Computed values

Calculations on orthorhombic PbGe₉ in Imm2 with GFN1-xTB (tight binding) yield a unit-cell volume of 514.6 Å³, a number of atoms in the cell of 20 and a volume per atom of 25.73 Å³.